Simulation summary

| crystal | symmetry | case | theory | remark | result |
|---|---|---|---|---|---|
| α-PbO | P4/nmm | under uniaxial strain of -3% in the [001] direction | LDA | - | E_strained − E_unstrained 1.122 meV per atom; σ (uniaxial, tension positive) -0.659 GPa |
| ordered Mg0.5Zn0.5Te | P-4m2 | (001) in-plane biaxial strain of -1.5% | PET-OMAD-S+D3(BJ) (machine-learned potential) | - | E_strained − E_unstrained 1.967 meV per atom; mean in-plane stress (negative in compression) -0.725 GPa |
| NaAg2AlCl6 | R3 | (10-10) in-plane biaxial strain of +2.4% | r2SCAN | - | E_strained − E_unstrained 2.868 meV per atom; mean in-plane stress (negative in compression) 0.963 GPa |
| In3GaTeSe2S | P2/m | sheared by +1.5% between the [100] and [010] axes | rev-vdW-DF2 | - | E_strained − E_unstrained 0.441 meV per atom; shearing stress 0.322 GPa |
| Ca2MgN2 | C2/m | (001) in-plane biaxial strain of +0.5% | MACE-MPA-0 (machine-learned potential) | - | E_strained − E_unstrained 0.358 meV per atom; mean in-plane stress (negative in compression) 0.654 GPa |
| ordered AlP0.75As0.25 | P-4m2 | (001) in-plane biaxial strain of +1% | GFN1-xTB (tight binding) | - | E_strained − E_unstrained 1.282 meV per atom; mean in-plane stress (negative in compression) 0.938 GPa |
| cubic InN | - | sheared by +4.5% between the [110] and [001] axes | MACE-MPA-0 (machine-learned potential) | - | E_strained − E_unstrained 7.021 meV per atom; shearing stress 3.091 GPa |
| MgLaCuP2 | P3m1 | (11-20) in-plane biaxial strain of -1.6% | r²SCAN+SOC | - | E_strained − E_unstrained 5.542 meV per atom; mean in-plane stress (negative in compression) -2.754 GPa |
| CaO2 | Immm | (100) in-plane biaxial strain of -2.25% | r2SCAN | - | E_strained − E_unstrained 7.514 meV per atom; mean in-plane stress (negative in compression) -4.155 GPa |
| Fe3Co2 | P-3m1 | -4.5% biaxial strain in the (0001) plane | MEAM (force field) | - | E_strained − E_unstrained 67.21 meV per atom; mean in-plane stress (negative in compression) -19.47 GPa |
| Ga8P4As3Sb | P3m1 | -1% uniaxial strain along [11-20] | optPBE-vdW | - | E_strained − E_unstrained 0.857 meV per atom; σ (uniaxial, tension positive) -1.100 GPa |
| MgTeMoO6 | P21212 | (001) in-plane biaxial strain of +3% | r²SCAN+rVV10 | doubtful: two programs disagree under rev-vdW-DF2 | E_strained − E_unstrained 14.97 meV per atom |
| ordered GaSe0.75S0.25 | P63mc | under uniaxial strain of -2.4% in the [1-100] direction | MACE-MPA-0+D3(BJ) (machine-learned potential) | - | E_strained − E_unstrained 3.902 meV per atom; σ (uniaxial, tension positive) -2.193 GPa |
| Co2Ga2Ge | P-3m1 | (0001) in-plane biaxial strain of -1% | PET-OMat-S (machine-learned potential) | - | E_strained − E_unstrained 2.525 meV per atom; mean in-plane stress (negative in compression) -2.958 GPa |
| AlIn2Sb3 | Imm2 | under uniaxial strain of +1% in the [100] direction | CHGNet 0.3.0 (machine-learned potential) | doubtful: it relaxed to a cell whose proportions differ from the given one's by over 8% | E_strained − E_unstrained 0.212 meV per atom; σ (uniaxial, tension positive) 0.283 GPa |
| CaY2SnO6 | R3 | (10-10) in-plane biaxial strain of +3% | r²SCAN+rVV10 | - | E_strained − E_unstrained 16.02 meV per atom; mean in-plane stress (negative in compression) 6.134 GPa |
| Sc2Se3 | Pnma | (001) in-plane biaxial strain of +4.5% | vdW-DF3-opt1 | - | E_strained − E_unstrained 32.74 meV per atom; mean in-plane stress (negative in compression) 5.302 GPa |
| AgAlS2 | Pna21 | under uniaxial strain of +3% in the [001] direction | r²SCAN+SOC | - | E_strained − E_unstrained 5.095 meV per atom; σ (uniaxial, tension positive) 2.616 GPa |
| MoSeTe | R3m | (0001) in-plane biaxial strain of +3% | vdW-DF-cx | - | E_strained − E_unstrained 21.18 meV per atom; mean in-plane stress (negative in compression) 4.948 GPa |
| Ru3Co2 | I4/mmm | +2.4% uniaxial deformation along [001], cell otherwise fixed | PET-OMat-S (machine-learned potential) | - | E_strained − E_unstrained 6.890 meV per atom; σ (uniaxial, tension positive) 6.974 GPa |
| ordered Mg0.5Cd0.5Te | P-4m2 | (001) in-plane biaxial strain of +2.4% | PBEsol | - | E_strained − E_unstrained 4.226 meV per atom; mean in-plane stress (negative in compression) 0.830 GPa |
| Na2LaScSeS3 | Pm | (010) in-plane biaxial strain of +1% | r2SCAN | - | E_strained − E_unstrained 1.370 meV per atom; mean in-plane stress (negative in compression) 0.912 GPa |
| cubic CsCdCl3 | Pm-3m | +4.5% biaxial strain in the (001) plane | r2SCAN | - | E_strained − E_unstrained 20.77 meV per atom; mean in-plane stress (negative in compression) 2.480 GPa |
| IrCu4Ag | P3m1 | +3% uniaxial strain along [11-20], other dimensions held | LDA | - | E_strained − E_unstrained 10.12 meV per atom; σ (uniaxial, tension positive) 8.173 GPa |
| Hg2Zn3S2Te3 | R3m | (10-10) in-plane biaxial strain of -1% | r²SCAN+rVV10 | - | E_strained − E_unstrained 1.387 meV per atom; mean in-plane stress (negative in compression) -0.844 GPa |
| CoNiCu4Al4 | Cm | +1% uniaxial deformation along [001], cell otherwise fixed | PET-OMat-S (machine-learned potential) | - | E_strained − E_unstrained 0.692 meV per atom; σ (uniaxial, tension positive) 1.643 GPa |
| GaAlN2 | P-4m2 | +0.8% biaxial strain in the (001) plane | r2SCAN | - | E_strained − E_unstrained 1.115 meV per atom; mean in-plane stress (negative in compression) 2.151 GPa |
| CdI2-type NiO2 | - | under uniaxial strain of -1.6% in the [1-100] direction | LDA | doubtful: it relaxed to a cell whose proportions differ from the given one's by over 8% | E_strained − E_unstrained 2.611 meV per atom; σ (uniaxial, tension positive) -5.535 GPa |
| D019 WCo3 | - | (10-10) in-plane biaxial strain of -0.8% | r2SCAN | doubtful | E_strained − E_unstrained 2.249 meV per atom; mean in-plane stress (negative in compression) -3.742 GPa |
| LiVCoAl | F-43m | (001) in-plane biaxial strain of -1.2% | PBEsol | - | E_strained − E_unstrained 2.988 meV per atom; mean in-plane stress (negative in compression) -3.481 GPa |
| CsKLi2ZrSe4 | P2 | -2% uniaxial strain along [100] | r2SCAN | - | E_strained − E_unstrained 1.191 meV per atom; σ (uniaxial, tension positive) -0.619 GPa |
| Cd2HfO4 | C2/m | (001) in-plane biaxial strain of +1.5% | PBEsol | - | E_strained − E_unstrained 2.428 meV per atom; mean in-plane stress (negative in compression) 1.860 GPa |